Computed values

| crystal | space group | theory | result |
|---|---|---|---|
| N4YZr3 | Cmmm | phonons alone in PBEsol, at 300 K | mean free path of electrons at 300 K 6.8 nm |
| AsCHf2 | P63/mmc | the Boltzmann equation for a metal (on r2SCAN's electron-phonon coupling, with PBEsol's spin-orbit correction) | mean free path of electrons at 300 K 4.2 nm; phonon-limited resistivity at 300 K 34.45 μΩ cm; resistivity at 300 K of a square wire 8 nm wide in r2SCAN, with any correction for spin-orbit coupling 35.4 μΩ cm; Drude lifetime of the electrons at 300 K in r2SCAN, with any correction for spin-orbit coupling 7.4 fs; ratio of the highest to the lowest resistivity by direction in r2SCAN, with any correction for spin-orbit coupling 3.96; phonon-limited resistivity at 300 K along the best direction in r2SCAN, with any correction for spin-orbit coupling 25.86 μΩ cm |
| PbSi3Ti2 | Pmmn | phonons alone in PBEsol, at 300 K | mean free path of electrons at 300 K 6.6 nm |
| BeGeLu | P-6m2 | phonons alone in PBEsol, at 300 K | mean free path of electrons at 300 K 9.8 nm |